DFT results

| compound | space group | functional | remark | magnetic moment per formula unit [μB] |
|---|---|---|---|---|
| NiMn(CO3)2 | R-3 | r2SCAN+U | - | 3.0 |
| InAl4N5 | Cmc21 | r2SCAN+rVV10 | - | 0.00 |
| YPd6Tl | Fm-3m | r²SCAN | - | 0.00 |
| Ca6VO8 | Fm-3m | r²SCAN | the magnetic order is undecided | 0.00 |
| NiPd2F6 | P2_1/c | r2SCAN+U | - | 0.00 |
| Fe2GeO5 | Pnnm | HSE06 | - | 0.00 |
| Cr2O(PO4) | Pnma | r2SCAN+U | - | 0.00 |
| CrCo2Ni9 | P4/mmm | HSE06 | - | 14.40 |
| V4IrC2 | Cmcm | r²SCAN | - | 0.00 |
| Li2VCoP2 | P-4m2 | PBE | another spin order may be lower | 0.88 |
| SrMgSbAs | Imm2 | r2SCAN+rVV10 | - | 0.00 |
| ThMn2Ge2 | I4/mmm | r²SCAN | - | 0.00 |